First-principles data

monoclinic Sr2AuAl in P2_1/m, no. 11 was studied in r2SCAN, where its density of states at the Fermi level equals 0.64 per eV per atom.
Within r2SCAN, trigonal Sr3RuFe2O9 in P-3m1, no. 164 (+1% biaxial strain parallel to (11-20)) is found to have a volume per atom of 12 Å3/atom.
Within r2SCAN, tetragonal Zr2Pt2GaSb in I-42d, no. 122 (+0.8% [110] uniaxial strain) is found to have a wavenumber of the lowest-lying optical phonon at the Brillouin zone centre (negative if imaginary) of 97.76 1/cm.
a monoclinic Mo2OF4(100) slab in Cc, no. 9 was studied in r2SCAN+U (remark: may be polar), where its E_surf equals 1.1 J/m².
The Li interstitial in baddeleyite (ZrO2) (at the allowed chemical potentials that minimize its formation energy) was studied in r2SCAN with HSE06 band edges (remark: further charges may be stable), where its formation energy at the VBM for charge state +1 equals -3.27 eV.
orthorhombic YbSeO4 in Cmcm, no. 63 was studied in r2SCAN, where its bulk resistivity times mean free path along the axis where the product is largest equals 202 ×10⁻¹⁶ Ω m².
tetragonal WPt7 in I4/mmm, no. 139 was studied in GFN1-xTB (tight binding), where its wavenumber of the lowest-lying optical phonon at the Brillouin zone centre (negative if imaginary) equals -60.61 1/cm.
Interstitial Cu in triclinic CuTiPSe5 in P-1, no. 2 was studied in r2SCAN+rVV10 with HSE06 band edges, where its emission linewidth at 300 K for hole capture by the 0 charge state equals 0.25 eV.
orthorhombic WO(PO4) in Pna2_1, no. 33 was studied in r2SCAN+U, where its magnetization M equals 0.1 μB/atom.
Within Boltzmann equation in r2SCAN, ScSe2 in C2/m (temperature: 300) is found to have a Tr(κL)/3 (r2SCAN, T = 300 K) of 4.8 W/(m·K), a r2SCAN BTE phonon thermal conductivity κph in the direction of poorest heat conduction at 300 K of 4.34 W/(m·K), an anisotropy factor κ_lat(max)/κ_lat(min) at T = 300 K from the BTE with the r2SCAN meta-GGA of 1.24, a ⟨Γ/ω⟩ (phonon BTE, r2SCAN, 300 K) of 1.87 % and a ratio of coherence conductivity κc to total lattice thermal conductivity κL at 300 K (BTE with the r2SCAN functional) of 2.87 %.
B1 LuN was studied in r2SCAN, where its incompressibility equals 186 GPa.
Within r2SCAN+rVV10 with HSE06 band edges, Ta2O5(110) [C2/c] grown on Ba4Sb2O(001) [I4/mmm] is found to have a barrier height for holes going from Ta2O5 to Ba4Sb2O of -4.13 eV and a barrier height for electrons going from Ba4Sb2O to Ta2O5 of -0.40 eV.
Ca(111) [Fm-3m] on top of Cu3Au(111) [Pm-3m] was studied in r2SCAN+rVV10, where its ideal work of separation equals 2.31 J/m², its minimum atom–atom distance between film and substrate equals 2.75 angstrom and its ΔΦ (Ca relative to Cu3Au) equals -1.94 eV.
orthorhombic Ba2SrTe3 in Immm, no. 71 was studied in evGW0 from r2SCAN, where its minimum direct band gap (evGW0) equals 3.71 eV.
Te0.82Si0.18 glass was studied in r2SCAN+rVV10 (remark: a learned potential made the glass), where its specific heat capacity in the harmonic approximation at 500 K equals 0.223 kJ/(kg K) and its specific heat capacity in the harmonic approximation at 600 K equals 0.224 kJ/(kg K).
Within HSE06+D3, orthorhombic Cs2CdPb in Cmcm, no. 63 is found to have a volume per atom of 44 Å3/atom.